r2SCAN gives Sc₂Pt₂In (space group P3m1) a density of 9.84 g/cm³, a crystal binding energy relative to isolated atoms of 5.47 eV per atom and a density of states at the Fermi level of 0.692 per eV per atom.
r2SCAN predicts that CaCdO₂ (space group P4/mmm) has a density of 5.73 g/cm³, a formation energy with respect to competing phases of -4 meV atom⁻¹ and a crystal binding energy relative to isolated atoms of 4.46 eV per atom.
r2SCAN predicts that NbSiP (space group P4/nmm) has a density of 5.54 g/cm³, a formation energy with respect to competing phases of 16 meV atom⁻¹, a crystal binding energy relative to isolated atoms of 5.55 eV per atom and a density of states at the Fermi level of 0.23 per eV per atom.
Measurements on Na2S (C1, Fm-3m) find a density of 1.856 g/cm³. Measurements on Na2S (Fm-3m) find a cohesive energy of 204.7 kcal/mol. r2SCAN gives Na2S (space group R3m) a density of 1.92 g/cm³, a formation energy with respect to competing phases of 57 meV atom⁻¹ and a crystal binding energy relative to isolated atoms of 2.92 eV per atom.
r2SCAN predicts that Pb3BeO4 (space group P63) has a density of 8.08 g/cm³, a formation energy with respect to competing phases of 18 meV atom⁻¹ and a crystal binding energy relative to isolated atoms of 4.61 eV per atom.
r2SCAN gives Cs₂NaSbBr₆ (space group Fm-3m) a density of 4.02 g/cm³, a formation energy with respect to competing phases of 11 meV atom⁻¹ and a crystal binding energy relative to isolated atoms of 2.80 eV per atom.
r2SCAN predicts that Ca₅IrSi₂ (space group Fmmm) has a density of 3.55 g/cm³, a formation energy with respect to competing phases of 92 meV atom⁻¹, a crystal binding energy relative to isolated atoms of 3.83 eV per atom and a density of states at the Fermi level of 0.28 per eV per atom.
r2SCAN+rVV10 predicts that ZrRuAs (space group P-62m) has a density of 9.09 g/cm³, a formation energy with respect to competing phases of 6 meV atom⁻¹, a crystal binding energy relative to isolated atoms of 6.21 eV per atom and a density of states at the Fermi level of 0.78 per eV per atom.